Calculated properties

Compound & Space group & Case & Functional & Result \\
\hline
pyrite-type OsS$_2$ & Pa-3 & Mössbauer signal from 189Os nuclei & DFT (r2SCAN) & isomer shift against a source of ¹⁸⁹Ir (Os) 0.88 mm/s \\
Ga$_9$Ag$_3$Sr & C2/m & - & DFT (r2SCAN) & energy of formation -0.07 eV per atom \\